formula	space group	method	result
hexagonal Ag2MgPb	P6_3/mmc	PBE	unit-cell volume 186.1 Å³; number of formula units Z 2; volume per atom 23.26 Å³
trigonal NiPd2O5	P-3	r2SCAN+U+rVV10	unit-cell volume 493.0 Å³; number of formula units Z 6
Li2PdH6	Fm-3m	LDA	unit-cell volume 270.4 Å³; number of formula units Z 4; volume per atom 7.512 Å³
orthorhombic mercury selenide	Pnma	BEEF-vdW	unit-cell volume (Z = 4) 261.0 Å³
monoclinic Mg4Ga2BiSbN8	Pm	PBEsol	unit-cell volume (16 atoms) 212.1 Å³
trigonal In2AlSb3	P3m1	PBEsol	unit-cell volume (6 atoms) 196.2 Å³
rhombohedral Bi2In2S	R-3m	PBEsol	unit-cell volume (hexagonal axes) 401.6 Å³; number of atoms in the cell 15
tetragonal Al2PSb	P-4m2	LDA	unit-cell volume 96.59 Å³; number of atoms in the cell 4
Hf3Ni2IrCu3Al3	Imm2	MACE-MPA-0 (machine-learned potential)	unit-cell volume (Z = 2) 355.0 Å³
trigonal LuAl3N4	P3m1	r²SCAN	unit-cell volume (8 atoms) 95.02 Å³
delta′-dititanium nitride	-	PET-MAD-S 1.6 (machine-learned potential)	unit-cell volume 150.8 Å³; number of atoms in the cell 12; volume per atom 12.56 Å³
tetragonal BaSrZrTiO6	I-4	PBEsol	unit-cell volume 263.7 Å³; number of formula units Z 2; volume per atom 13.18 Å³
trigonal In2GaN3	P3m1	PBEsol	unit-cell volume 84.65 Å³; number of formula units Z 1
trigonal Zn2Mn2Nb2O9	P-3c1	r²SCAN	unit-cell volume 338.4 Å³; number of atoms in the cell 30
rhombohedral Ti3Zn4	R-3	r²SCAN	unit-cell volume (hexagonal axes, Z = 6) 632.5 Å³; volume per atom 15.06 Å³
tetragonal Fe2CoNi	I-4m2	PBEsol	unit-cell volume 86.51 Å³; number of atoms in the cell 8